Simulation summary

Q: What does r²SCAN give for Sc2Pd2Ga (C2/c)?
A: The energy above hull is 50 meV/atom, the cohesive energy is 4.67 eV/atom, the states at Fermi level is 0.61 per eV per atom, the unenhanced Sommerfeld coefficient is 7.15 mJ/(mol K²) and the density is 6.94 g/cm³.

Q: What does r²SCAN give for Ti₂Rh₃Ga intermetallic (P3̄m1)?
A: The energy above hull is 48 meV/atom, the cohesive energy is 5.61 eV/atom, the states at Fermi level is 0.87 per eV per atom, the unenhanced Sommerfeld coefficient is 12.30 mJ/(mol K²) and the density is 9.18 g/cm³.

Task: estimate the r²SCAN result for Ru₄GaAl₃ intermetallic (Pmmm).
Answer: energy above hull 1 meV/atom, cohesive energy 5.47 eV/atom, states at Fermi level 0.78 per eV per atom, unenhanced Sommerfeld coefficient 14.80 mJ/(mol K²) and density 8.65 g/cm³

Q: What does r²SCAN give for Y₂NiIr₃Ga₄ intermetallic (P4̄m2)?
A: The energy above hull is 28 meV/atom, the cohesive energy is 5.31 eV/atom, the states at Fermi level is 0.44 per eV per atom, the unenhanced Sommerfeld coefficient is 10.3 mJ/(mol K²), the density is 10.39 g/cm³ and the formation energy with spin-orbit coupling is -0.742 eV/atom.

Q: What does r²SCAN give for CaNbO₃ (calcium niobium oxide) (R3c)?
A: The energy above hull is 84 meV/atom, the cohesive energy is 6.44 eV/atom, the states at Fermi level is 0.32 per eV per atom, the unenhanced Sommerfeld coefficient is 3.75 mJ/(mol K²) and the density is 4.84 g/cm³.

Task: estimate the r²SCAN result for Sr₂RhPdN (strontium rhodium palladium nitride) (P4/mmm).
Answer: energy above hull 37 meV/atom, cohesive energy 4.18 eV/atom, states at Fermi level 0.37 per eV per atom, unenhanced Sommerfeld coefficient 4.35 mJ/(mol K²) and density 6.13 g/cm³

Q: What does r²SCAN give for Y₃Al₄Sn₂ intermetallic (P6̄2m)?
A: The energy above hull is 58 meV/atom, the cohesive energy is 4.24 eV/atom, the states at Fermi level is 0.49 per eV per atom, the unenhanced Sommerfeld coefficient is 10.44 mJ/(mol K²), the density is 5.03 g/cm³ and the formation energy with spin-orbit coupling is -0.544 eV/atom.

Q: What does r²SCAN give for Ir₃Sn₂Ge₂ (iridium tin germanide) (C2/m)?
A: The energy above hull is 110 meV/atom, the cohesive energy is 5.31 eV/atom, the states at Fermi level is 0.50 per eV per atom, the unenhanced Sommerfeld coefficient is 8.26 mJ/(mol K²), the density is 12.29 g/cm³ and the formation energy with spin-orbit coupling is -0.199 eV/atom.